Calculated properties

Mo3NbC2N2 (P-6m2, No. 187), neutral vacancy on the molybdenum sublattice (V_Mo) (next to 6 C), supercell of 32 atoms / DFT (PBEsol) / density of states N(E) averaged over approximately EF ± 0.4 eV: 0.382 states/eV per atom
Zr6Ag3Al2In intermetallic (Cmmm, No. 65) / HSE03 / density of states N(E) averaged over approximately EF ± 0.4 eV: 0.682 states/eV per atom / mixing energy relative to Zr2AgAl and Zr2AgIn in the P4/mmm structure: 9.06 meV/atom
tungsten germanide (WGe2) (I4/mmm, No. 139), hafnium on the tungsten site (Hf_W), substitution level 1/9 / r2SCAN meta-GGA / density of states N(E) averaged over approximately EF ± 0.4 eV: 0.264 states/eV per atom
La6As2SbP3 (C2/m, No. 12) / r2SCAN meta-GGA / density of states N(E) averaged over approximately EF ± 0.4 eV: 0.113 states/eV per atom / ω_max(Γ) of the simulation cell: 237.6 cm^-1
W6Cu7 intermetallic (R-3m, No. 166), uniaxial [1-100] strain of +3% / N12 / density of states N(E) averaged over approximately EF ± 0.4 eV: 0.694 states/eV per atom
α-Ta2C (P-3m1, No. 164), iridium on the tantalum site (Ir_Ta), substitution level 1/18 / MS-B86bl / density of states N(E) averaged over approximately EF ± 0.4 eV: 0.318 states/eV per atom
barium tin bismuth oxide (Ba2SnBiO6) (Fm-3m, No. 225), arsenic on the tin site (As_Sn), substitution level 1/4 / r2SCAN meta-GGA / density of states N(E) averaged over approximately EF ± 0.4 eV: 0.070 states/eV per atom
palladium mercury selenide (Pd5HgSe) (P4/mmm, No. 123), neutral native palladium interstitial (Pd_i), supercell of 28 atoms / r2SCAN meta-GGA / density of states N(E) averaged over approximately EF ± 0.4 eV: 0.467 states/eV per atom
hafnium osmium phosphide (HfOsP) (P31m, No. 157), sulfur on the phosphorus site (S_P) (next to 6 Hf and 3 Os), substitution level 1/9 / r2SCAN meta-GGA / density of states N(E) averaged over approximately EF ± 0.4 eV: 0.404 states/eV per atom
Au7In2Ga2 intermetallic (C2/m, No. 12), biaxial ε∥ = -1.5%, (001) plane / optB88-vdW / density of states N(E) averaged over approximately EF ± 0.4 eV: 0.300 states/eV per atom
NiAs-type AlAs (P6_3/mmc, No. 194), lead on the aluminum site (Pb_Al), substitution level 1/18 / r2SCAN meta-GGA / density of states N(E) averaged over approximately EF ± 0.4 eV: 0.196 states/eV per atom
SrMg2Ag9 intermetallic (C2/m, No. 12) / r2SCAN meta-GGA / density of states N(E) averaged over approximately EF ± 0.4 eV: 0.313 states/eV per atom
MoNbTaZrS8 (Pmm2, No. 25) / TM (remark: doubtful: a missing or small moment may come from starting with too little spin, or none) / density of states N(E) averaged over approximately EF ± 0.4 eV: 0.518 states/eV per atom / maximum site-projected spin moment: 0.001 μ_B
hafnium zirconium titanium nitride (HfZrTi4N6) (P3m1, No. 156) / HSE06 hybrid DFT / density of states N(E) averaged over approximately EF ± 0.4 eV: 0.322 states/eV per atom
titanium vanadium oxide (Ti2VO6) (C222, No. 21), chromium on the vanadium site (Cr_V), substitution level 1/4 / r2SCAN meta-GGA / density of states N(E) averaged over approximately EF ± 0.4 eV: 0.169 states/eV per atom / degree of spin polarisation around EF: 96.20 % / total spin moment ms of the cell: 5 μ_B / maximum site-projected spin moment: 1.529 μ_B
W2V2CN3 (Fmm2, No. 42), phosphorus on the nitrogen site (P_N) (next to 4 V and 2 W), substitution level 1/9 / optPBE-vdW / density of states N(E) averaged over approximately EF ± 0.4 eV: 0.292 states/eV per atom
molybdenum rhodium phosphide (MoRhP) (Pnma, No. 62) / HISS / density of states N(E) averaged over approximately EF ± 0.4 eV: 0.214 states/eV per atom
yttrium hafnium oxide (Y3HfO) (Pm-3m, No. 221) / BEEF-vdW / density of states N(E) averaged over approximately EF ± 0.4 eV: 1.084 states/eV per atom
Al4In4S7I (P1, No. 1), middle impurity pair / HSE06 hybrid DFT / density of states N(E) averaged over approximately EF ± 0.4 eV: 0.075 states/eV per atom
Ti2Sr2AsSbOF2 (I4mm, No. 107), chlorine on the oxygen site (Cl_O), substitution level 1/4 / DFT (PBEsol) / density of states N(E) averaged over approximately EF ± 0.4 eV: 0.410 states/eV per atom
titanium nickel silicide (TiNi2Si6) (P-3m1, No. 164) / DFT-LDA / density of states N(E) averaged over approximately EF ± 0.4 eV: 0.393 states/eV per atom
Li2AlPt3Pd6 intermetallic (C2/m, No. 12) / HSE06 hybrid DFT / density of states N(E) averaged over approximately EF ± 0.4 eV: 0.571 states/eV per atom / mixing energy relative to LiPtPd2 and AlPtPd2 in the P4/mmm structure: 3.628 meV/atom
TiNiAl5 (P4/mmm), Ag substituting for Ni, 1 in 4 / r2SCAN meta-GGA / density of states N(E) averaged over approximately EF ± 0.4 eV: 0.459 states/eV per atom
yttrium rhodium antimonide (YRhSb) (F-43m, No. 216), lanthanum on the yttrium site (La_Y), substitution level 1/8 / vdW-DF2 / density of states N(E) averaged over approximately EF ± 0.4 eV: 0.960 states/eV per atom
calcium palladium antimonide (CaPd2Sb) (Pnma, No. 62), zirconium on the calcium site (Zr_Ca), substitution level 1/8 / DFT (PBEsol) / density of states N(E) averaged over approximately EF ± 0.4 eV: 0.344 states/eV per atom
La6PSb5 (C2/m, No. 12), yttrium on the lanthanum site (Y_La) (site 2 of 2), substitution level 1/18 / vdW-DF2 / density of states N(E) averaged over approximately EF ± 0.4 eV: 0.189 states/eV per atom
Mo2CaGe2C (P4/mmm, No. 123), boron on the carbon site (B_C), substitution level 1/4 / DFT (PBEsol) / density of states N(E) averaged over approximately EF ± 0.4 eV: 0.474 states/eV per atom
FePd3 intermetallic (P6_3/mmc, No. 194), ruthenium on the iron site (Ru_Fe), substitution level 1/6 / r2SCAN+rVV10 / density of states N(E) averaged over approximately EF ± 0.4 eV: 0.666 states/eV per atom / degree of spin polarisation around EF: -42.16 % / total spin moment ms of the cell: 25 μ_B / maximum site-projected spin moment: 3.600 μ_B
La3RhPt2In3 (P31m) / HSE06 hybrid DFT / density of states N(E) averaged over approximately EF ± 0.4 eV: 0.593 states/eV per atom
Pt7Cu5 intermetallic (Pmm2, No. 25) / r2SCAN meta-GGA / density of states N(E) averaged over approximately EF ± 0.4 eV: 0.713 states/eV per atom
yttrium indium bismuth oxide (Y6InBiO2) (Fm-3m, No. 225) / SCAN / density of states N(E) averaged over approximately EF ± 0.4 eV: 0.829 states/eV per atom
Y6Ag4AlGa intermetallic (C2/m, No. 12), +2.4% (010) biaxial strain, out-of-plane dimension fixed / DFT-LDA / density of states N(E) averaged over approximately EF ± 0.4 eV: 0.910 states/eV per atom